First-principles data

We ran r2SCAN+U on orthorhombic K2NiO2 (space group Immm) and found that its magnetization M is 0.0 μ_B/atom.

We ran r²SCAN on YScTe2 (space group P-3m1) and found that its magnetization M is 0.0 μ_B/atom.

We ran r²SCAN on tetragonal MoRu40Si39 (space group I4/m) (remark: the magnetic order is undecided) and found that its magnetization M is 0.0 μ_B/atom.

We ran r2SCAN+D3(BJ) on tetragonal Sr2NiO2Br2 (space group I4/mmm) (ferromagnetic (101) planes stacked antiferromagnetically) and found that its magnetization M is 0.0 μ_B/atom.

We ran r2SCAN+U on monoclinic AgMgNiCl6 (space group C2/c) and found that its magnetization M is 0.1 μ_B/atom.

When orthorhombic MnFeGe (space group Pmmn) (P = 2 GPa) is calculated with r²SCAN, the magnetization M is 1.8 μ_B/atom.

We ran r²SCAN on monoclinic Y2MnSi2 (space group C2/m) and found that its magnetization M is 0.0 μ_B/atom.

When DyCu2Al (space group P63/mmc) is calculated with r²SCAN (remark: 4f moments left out), the magnetization M is 0.0 μ_B/atom.

We ran r2SCAN+U+rVV10 on Cs2WCl2F4 (space group C2/m) and found that its magnetization M is 0.0 μ_B/atom.

When monoclinic Co15AgB16 (space group Cm) is calculated with r²SCAN, the magnetization M is 0.0 μ_B/atom.

We ran r2SCAN+rVV10 on tetragonal La8Bi5Te (space group I-4) and found that its magnetization M is 0.3 μ_B/atom.

We ran r2SCAN+U on monoclinic La23GdCu7MnO48 (space group Cm) (remark: the magnetic order is undecided) and found that its magnetization M is 0.1 μ_B/atom.